Simulation summary

[DFT-LDA] Pt3PdCo4 (space group P4mm): unit cell volume = 100.0 Å³, number of atoms in the cell = 8, volume per atom = 12.50 Å³
[RPBE] tetragonal Ba₉SrTi₁₀O₃₀ (space group No. 75): unit cell volume (50 atoms) = 704.5 Å³
[r²SCAN] Fe2Ni5Rh5 (space group C2/m): unit cell volume = 298.1 Å³, number of formula units Z = 2
[r²SCAN] hexagonal Ni₃InGa₂ (space group No. 187): unit cell volume (Z = 1) = 90.00 Å³
[MACE-MPA-0+D3(BJ) (machine-learned potential)] HfGeSi2O8 (space group Pmmm): unit cell volume (12 atoms) = 113.9 Å³
[PET-OMAD-S (machine-learned potential)] monoclinic Pt₄SiGe₃ (space group No. 6): unit cell volume = 126.6 Å³, number of atoms in the cell = 8, volume per atom = 15.82 Å³
[GGA-PBEsol] tetragonal Th₃GeO₄ (space group No. 123): unit cell volume = 137.0 Å³, number of atoms in the cell = 8
[r²SCAN] zeta′-Au₅Sn: unit cell volume (hexagonal axes, Z = 3) = 331.4 Å³, volume per atom = 18.41 Å³
[GGA-PBE] BiAlO3 (space group R3m): unit cell volume (hexagonal axes, 15 atoms) = 171.5 Å³, volume per atom = 11.44 Å³
[SevenNet-l3i5 (machine-learned potential)] WVN (space group R3m): unit cell volume (hexagonal axes, 9 atoms) = 103.0 Å³
[r²SCAN] monoclinic Cs₂Hg₃C₂₂ (space group No. 10): unit cell volume = 766.3 Å³, number of formula units Z = 2
[r²SCAN] Cu4Zn3Si (space group R-3m): unit cell volume (hexagonal axes, 24 atoms) = 295.9 Å³, volume per atom = 12.33 Å³
[AM05] orthorhombic W₂B (space group No. 60): unit cell volume = 153.2 Å³, number of atoms in the cell = 12
[GGA-PBE] c-BN: unit cell volume = 47.55 Å³, number of formula units Z = 4
[PET-OMAD-S (machine-learned potential)] trigonal Zr₂Si₄C₃Ge₃ (space group No. 156): unit cell volume (Z = 1) = 208.9 Å³
[MS2] monoclinic TiS₃ (space group No. 11): unit cell volume (Z = 2) = 155.3 Å³